Calculated properties

formula & space group & system & theory & lowest optical phonon at the zone centre (negative if imaginary) [cm⁻¹] \\
\hline
BaPb3O4 & I4mm & - & DFT-HSE06 & 54.91 \\
Hf3Al2B4 & R32 & +1.6% uniaxial strain along [1-100] & DFT-PBEsol & 112.9 \\